| Formula | Space group | Theory | Remark | Result |
|---|---|---|---|---|
| Ra3In4Se5 | P-3m1 | r²SCAN+rVV10 | - | total spin moment 0.00 μB per formula unit |
| AgCd26Se26At | Cm | HSEsol | - | total spin moment per formula unit 0.00 μB |
| PdSeS | P2₁2₁2₁ | optB86b-vdW | - | net magnetic moment 0.00 μB/formula unit |
| TlCoF₆ | R3̄ | DFT-PBEsol | another spin order may be lower | total magnetic moment 4.0 μB per formula unit |
| MnAlBO5 | P21/c | r²SCAN+U | - | total magnetic moment 0.00 μB/formula unit |
| LiN3 | R-3m | DFT-r2SCAN | - | magnetic moment 0.59 μB/formula unit |
| Sr4CrFeO6 | C2/m | vdW-DF2 | another spin order may be lower | total magnetic moment per formula unit 1.99 μB |
| Cu₄P₃Se₄ | P1̄ | DFT-r2SCAN | - | magnetic moment 0.00 μB/formula unit |
| YCoAl | Cmcm | DFT-r2SCAN | - | net magnetic moment 0.00 μB/formula unit |
| CrCo₅ | P1 | DFT-r2SCAN | doubtful; another spin order may be lower | net moment 5.53 μB per formula unit |
| Na₃SbSe₃ | Pm3̄m | r²SCAN+rVV10 | - | magnetic moment 0.00 μB/formula unit |
| CaLaLuHfO6 | Pc | DFT-r2SCAN | - | net moment per formula unit 0.00 μB |
| Sr2FeO3 | Immm | DFT-HSE06 | other calculations of this phase find no net moment | total spin moment per formula unit 3.99 μB |
| Bi2Sc3Zr3N4 | Pnnm | DFT-r2SCAN | - | total spin moment 0.00 μB/formula unit |
| NbFeB | P6̄2m | DFT-r2SCAN | - | magnetic moment 0.4 μB per formula unit |
| CuGe₂O₅ | P1̄ | PBEsol+SOC | another spin order may be lower | magnetic moment per formula unit 1.00 μB |